Calculated properties

Formula  Symmetry  Functional  Ratio of absorption cross-section to particle volume for a small sphere suspended in water at wavelengths of 400 to 700 nm [μm²/μm³]  Ratio of absorption cross-section to particle volume for a small sphere suspended in water at wavelengths of 700 to 1350 nm [μm²/μm³]
CaAuInAl  Amm2  r²SCAN  12  5.9
NbCo5  F-43m, cubic  r²SCAN  11  4.0
ZrPdSn  Pnma, orthorhombic  r²SCAN  14  4.4
Sc5RhAl4  P4/mmm, tetragonal  r²SCAN  15  3.5